* orthorhombic AgAu [Pmmn]: DFT-r2SCAN mean Bader basin volume (Ag) 16.2 Å³, mean Bader basin volume (Au) 18.7 Å³
* hexagonal AsCl₄Hg₃InS [P6₃mc]: r²SCAN+rVV10 mean Bader basin volume (Hg) 27.8 Å³, mean Bader basin volume (In) 16.3 Å³, mean Bader basin volume (As) 26.9 Å³, mean Bader basin volume (S) 26.8 Å³, mean Bader basin volume (Cl) 30.6 Å³
* hexagonal Al₁₃Au₉Ca₄ [P6̄m2]: DFT-r2SCAN mean Bader basin volume (Ca) 14.1 Å³, mean Bader basin volume (Au) 35.5 Å³, mean Bader basin volume (Al) 9.2 Å³
* monoclinic Au₃GaLa₃ [C2/m]: DFT-r2SCAN mean Bader basin volume (La) 23.8 Å³, mean Bader basin volume (Au) 30.4 Å³, mean Bader basin volume (Ga) 19.5 Å³
* hexagonal CoW [P6₃/mmc]: DFT-r2SCAN mean Bader basin volume (W) 14.9 Å³, mean Bader basin volume (Co) 10.9 Å³
* trigonal Ba₂In₆Pt [P3̄m1]: DFT-r2SCAN mean Bader basin volume (Ba) 28.2 Å³, mean Bader basin volume (Pt) 28.1 Å³, mean Bader basin volume (In) 28.6 Å³
* Fe2IrCu [Cmmm]: DFT-r2SCAN mean Bader basin volume (Fe) 10.5 Å³, mean Bader basin volume (Ir) 18.1 Å³, mean Bader basin volume (Cu) 11.9 Å³
* triclinic InKSe₃Si [P1̄]: r²SCAN+rVV10 mean Bader basin volume (K) 22.3 Å³, mean Bader basin volume (In) 31.4 Å³, mean Bader basin volume (Si) 8.4 Å³, mean Bader basin volume (Se) 37.3 Å³